Calculated properties

trigonal NiIrTeO₆ [#163] / r2SCAN+U (remark: without LO-TO splitting) / highest Γ-point phonon frequency 684 cm-1
orthorhombic Rb₃BrCl₆ [#55] / r2SCAN+rVV10 / calculated smallest direct band-gap energy E_g,dir 2.03 eV
monoclinic copper molybdenum oxide CuMo₂O₇ [#13] / r2SCAN+U / mean Bader effective charge Q_B of Cu 1.37 e / mean Bader effective charge Q_B of Mo 2.81 e / mean Bader effective charge Q_B of O -1.00 e
hexagonal MoRu intermetallic [#187] / hybrid DFT (HSE06) (remark: without LO-TO splitting) / highest Γ-point phonon frequency 142 cm-1
triclinic strontium silver tungsten oxide SrAgW₂O₈ [#2] / DFT (r2SCAN) / ΔE_hull 41 meV/atom / energy of cohesion 5.82 eV per atom / volumetric mass density 6.84 g/cm^3 / formation energy with SOC -2.197 eV per atom
orthorhombic TaW₃Mo₄ intermetallic [#25] / hybrid DFT (HSE06) / calculated band-gap energy 0.0 eV
orthorhombic MgZn₂S₂Se [#44] / DFT (PBEsol) / orientationally averaged effective hole mass (harmonic average) 0.445 m₀ / Voigt–Reuss–Hill shear modulus 24.90 GPa / Hill-averaged Young's modulus 66.40 GPa / Poisson's ratio (Hill) 0.333 / polycrystalline P-wave velocity 5.073 km s⁻¹
orthorhombic K₂AlF₅·H₂O [#63], fluorine vacancy, 8e site (0.2, 0, 0) / r2SCAN with HSE06 band edges / zero-phonon line energy E_ZPL for capture of a hole by the defect with charge 0 6.36 eV / Franck–Condon relaxation energy on hole trapping by the 0 charge state 2.38 eV / average phonon energy ⟨ħω⟩ for hole trapping at a defect of charge 0 58 meV / lower limit of the Huang-Rhys parameter for hole capture at q = 0 41.0 / ΔE_b (classical, nonradiative hole capture, q = 0) 1.66 eV / emission peak energy for radiative hole capture in charge state 0 3.98 eV